Computed values

## Hf1 N1 Nb1 O1 S2 [P21]
r2SCAN meta-GGA results
net moment per formula unit: 0.00 μB

## Br2 Ca1 [Pnma]
r2SCAN meta-GGA results
total magnetization per formula unit: 0.00 μ_B